Calculated properties

We ran r²SCAN+U on MnHfO4 (space group P2/c) (at 600 K) and found that its lattice thermal conductivity (a) is 2.8 W/(m K), its lattice thermal conductivity (b) is 1.7 W/(m K) and its lattice thermal conductivity (c) is 2.6 W/(m K).
When monoclinic Bi₂(SeO₃)₃ (bismuth selenite) (space group P2₁/c) (at 300 K) is calculated with r2SCAN, the lattice thermal conductivity (a) is 0.82 W/(m K), the lattice thermal conductivity (b) is 1.1 W/(m K) and the lattice thermal conductivity (c) is 0.96 W/(m K).
When monoclinic CuSe₂O₅ (copper diselenite) (space group C2/c) (at 300 K) is calculated with r²SCAN+rVV10, the lattice thermal conductivity is 1.9 W/(m K), the isotopically pure lattice thermal conductivity is 1.9 W/(m K), the lattice thermal conductivity in 100 nm grains is 1.7 W/(m K), the lattice thermal diffusivity is 0.83 mm²/s, the isochoric heat capacity is 2.34 MJ/(m³ K) and the heat capacity weighted anharmonic linewidth percent of frequency is 3.5.
When monoclinic Ag₂Cr₂SbS₆ (space group C2/m) (at 300 K) is calculated with r2SCAN, the lattice thermal conductivity is 5.2 W/(m K), the isotopically pure lattice thermal conductivity is 5.3 W/(m K), the lattice thermal conductivity in 100 nm grains is 3.7 W/(m K), the lattice thermal diffusivity is 3.2 mm²/s, the isochoric heat capacity is 1.64 MJ/(m³ K) and the heat capacity weighted anharmonic linewidth percent of frequency is 3.1.
We ran r²SCAN+U on Mg3NiO4 (space group Cmmm) (at 600 K) and found that its lattice thermal conductivity is 15 W/(m K), its isotopically pure lattice thermal conductivity is 15 W/(m K), its lattice thermal conductivity in 100 nm grains is 9.0 W/(m K), its lattice thermal diffusivity is 3.5 mm²/s, its isochoric heat capacity is 4.16 MJ/(m³ K) and its heat capacity weighted anharmonic linewidth percent of frequency is 2.3.
We ran r2SCAN on monoclinic SrAl₄O₇ (strontium dialuminate) (space group C2/c) (at 300 K) and found that its lattice thermal conductivity is 8.4 W/(m K), its isotopically pure lattice thermal conductivity is 8.4 W/(m K), its lattice thermal conductivity in 100 nm grains is 5.4 W/(m K), its lattice thermal diffusivity is 3.9 mm²/s, its isochoric heat capacity is 2.13 MJ/(m³ K) and its heat capacity weighted anharmonic linewidth percent of frequency is 1.1.
When AgBiW2O8 (space group I-4) (at 300 K) is calculated with r2SCAN, the lattice thermal conductivity (a) is 1.1 W/(m K), the lattice thermal conductivity (b) is 1.1 W/(m K) and the lattice thermal conductivity (c) is 1.0 W/(m K).
We ran r2SCAN on monoclinic MgB₁₂C₂ (at 300 K) and found that its lattice thermal conductivity (a) is 45 W/(m K), its lattice thermal conductivity (b) is 35 W/(m K) and its lattice thermal conductivity (c) is 44 W/(m K).
When spinel zinc manganite (at 600 K) is calculated with r²SCAN+U, the lattice thermal conductivity (a) is 10 W/(m K), the lattice thermal conductivity (b) is 10 W/(m K) and the lattice thermal conductivity (c) is 6.2 W/(m K).
When monoclinic LiGdP₄O₁₂ (lithium gadolinium tetraphosphate) (space group C2/c) (at 300 K) is calculated with r2SCAN, the lattice thermal conductivity (a) is 3.1 W/(m K), the lattice thermal conductivity (b) is 2.8 W/(m K) and the lattice thermal conductivity (c) is 2.7 W/(m K).
When cubic perovskite lithium barium hydride (at 300 K) is calculated with r2SCAN, the lattice thermal conductivity is 8.4 W/(m K), the isotopically pure lattice thermal conductivity is 8.9 W/(m K), the lattice thermal conductivity in 100 nm grains is 5.1 W/(m K), the lattice thermal diffusivity is 4.5 mm²/s, the isochoric heat capacity is 1.85 MJ/(m³ K) and the heat capacity weighted anharmonic linewidth percent of frequency is 3.4.
We ran r²SCAN+U on tetragonal BaCo₄Sb₂O₁₂ (space group I4/m) (at 600 K) and found that its lattice thermal conductivity is 5.6 W/(m K), its isotopically pure lattice thermal conductivity is 5.6 W/(m K), its lattice thermal conductivity in 100 nm grains is 4.3 W/(m K), its lattice thermal diffusivity is 1.7 mm²/s, its isochoric heat capacity is 3.33 MJ/(m³ K) and its heat capacity weighted anharmonic linewidth percent of frequency is 1.4.
When 3R-molybdenum diselenide (space group R3m) (at 600 K) is calculated with r²SCAN+rVV10, the lattice thermal conductivity is 17 W/(m K), the isotopically pure lattice thermal conductivity is 18 W/(m K), the lattice thermal conductivity in 100 nm grains is 9.5 W/(m K), the lattice thermal diffusivity is 8.5 mm²/s, the isochoric heat capacity is 1.96 MJ/(m³ K) and the heat capacity weighted anharmonic linewidth percent of frequency is 0.68.
We ran r2SCAN on low-temperature libethenite (copper hydroxide phosphate) (at 300 K) and found that its lattice thermal conductivity is 1.2 W/(m K), its isotopically pure lattice thermal conductivity is 1.2 W/(m K), its lattice thermal conductivity in 100 nm grains is 1.1 W/(m K), its lattice thermal diffusivity is 0.49 mm²/s and its isochoric heat capacity is 2.44 MJ/(m³ K).
When CuCoFeF6 (space group P42nm) (at 300 K) is calculated with r²SCAN+U, the lattice thermal conductivity (a) is 3.0 W/(m K), the lattice thermal conductivity (b) is 3.0 W/(m K) and the lattice thermal conductivity (c) is 2.8 W/(m K).
When rhombohedral CuScOS (space group R3̄m) (at 300 K) is calculated with r2SCAN, the lattice thermal conductivity (a) is 2.9 W/(m K), the lattice thermal conductivity (b) is 2.9 W/(m K) and the lattice thermal conductivity (c) is 2.4 W/(m K).